Simulation summary

r²SCAN+rVV10 run on EuGeS3 (P-1), (001) slab, terminated by 3 S, with Eu beneath finished: γ_surf = 0.4 J m⁻²
r²SCAN+rVV10 shifted to the HSE06 gap run on ordered BiIn2.25Ga0.75S6 (Pm) finished: calculated absorption onset relative to the band gap = 0.29 eV, energy at which direct absorption first reaches 10 per micrometre = 3.23 eV, α at 589 nm (direct transitions only) = 0.00 per μm, limiting efficiency of a 0.5-micrometre-thick solar cell based on the direct absorption spectrum = 5.4 %
DFT-r2SCAN run on In2O3 (Pbcn), (100) surface, ending in O over In, from the bulk band edges finished: conduction band minimum below the vacuum level = 4.8 eV [measured: In2O3 (Ia-3): surface electron affinity = 4.5 eV]
DFT-HSE06 run on Pb3Se2Te2Zn (Pmm2) finished: calculated direct gap Eg,dir = 0.902 eV
DFT-r2SCAN run on ordered MgSn0.5Ge0.5N2 (Pmn2_1) finished: formation energy relative to the convex hull = 19 meV atom⁻¹, cohesive energy = 4.31 eV atom⁻¹, mass density = 4.82 g/cm^3, energy of formation including the spin-orbit interaction = -0.597 eV atom⁻¹
DFT-r2SCAN run on LaScPt2Sn2 (P-3m1) finished: ⟨q_Bader⟩(La) = 1.62 e, ⟨q_Bader⟩(Sc) = 1.62 e, ⟨q_Bader⟩(Pt) = -1.61 e, ⟨q_Bader⟩(Sn) = -0.02 e
r²SCAN with HSE06 band edges run on K2AgSb3O9 (Pn-3), Si on Sb's site, in the growth that favours it most (remark: further charges may be stable) finished: defect formation energy at mid-gap = 3.24 eV
r²SCAN+rVV10 shifted to the HSE06 gap run on indium(II) selenide (InSe) (Pnnm) finished: index of refraction for a-polarized light (589 nm) = 3.78, nb(589 nm) = 4.62, refractive index along the c axis at 589 nm = 3.54
r²SCAN+rVV10 run on AlAuTe2 (I-42m) finished: formation energy relative to the convex hull = 58 meV atom⁻¹, cohesive energy = 3.43 eV atom⁻¹, mass density = 6.40 g/cm^3, energy of formation including the spin-orbit interaction = -0.273 eV atom⁻¹
SevenNet-l3i5 (machine-learned potential) run on FeNb2V3 (R-3m) finished: modulus of rigidity (Hill average) = 31.44 GPa, VRH-averaged elastic modulus E = 89.15 GPa, c11 = 254.2 GPa, c12 = 164.8 GPa, c13 = 148.1 GPa, c33 = 210.4 GPa
MACE-MPA-0 (machine-learned potential) run on Fe3Ni2 (P4/mmm), +1.6% strain along [100], no Poisson relaxation finished: strain energy = 2.671 meV atom⁻¹, applied uniaxial stress (σ > 0 for tension) = 4.554 GPa
r²SCAN + spin-orbit coupling run on AgGaGeSe4 (I-4) finished: undoped thermopower S at 900 K with relaxation time inversely proportional to the DOS = -846 uV/K
DFT-r2SCAN run on Al3Cu2Ni8Ta2Zn5 (P4/mmm) finished: mean atomic volume = 12 Å³ per atom
DFT-HSE06 run on Na3ZnF6 (R3) (remark: without LO-TO splitting) finished: top zone-centre optical mode = 431 1/cm
DFT-r2SCAN run on CInMn3 (Pm-3m), (100) slab, MnIn-terminated, with Mn2C beneath and, on the other side, Mn2C-terminated, with MnIn beneath finished: γ_avg = 1.39 J m⁻², mean tensile surface stress averaged over in-plane directions = 1.5 N/m
DFT-r2SCAN run on Y3Rh8Pd (R3m) finished: magnetization = 0.037 T, spin polarization ratio at the Fermi level = -23 %